Computed values

Cd1 Hg2 Mg1 S4 in No. 121 | r²SCAN | hole Fröhlich coupling constant 1.8 | Fröhlich coupling constant αe 0.83